Simulation summary

## Nb₄N₅ [I4/m], +1.6% biaxial strain in the (001) plane, other dimensions held
PBEsol results
lowest q = 0 optical phonon frequency ν_opt (minus sign if imaginary): 112.5 1/cm

## RhIr₂InB [P4/mmm]
r2SCAN results
PDOS(EF) of rhodium 4d orbitals per eV per atom of Rh: 0.95
PDOS(EF) of iridium 5d orbitals per eV per atom of Ir: 0.79
PDOS(EF) of indium 5s orbitals per eV per atom of In: 0.001
PDOS(EF) of indium 5p orbitals per eV per atom of In: 0.014
PDOS(EF) of boron 2p orbitals per eV per atom of B: 0.019

## Mg₃CdZn₂Se₆ [P1]
vdW-DF2 results
conduction-band effective mass: 0.12 m0

## Tl2WBr6 [I4/m]
HSE06 results
computed minimum vertical gap between the valence and conduction bands: 1.26 eV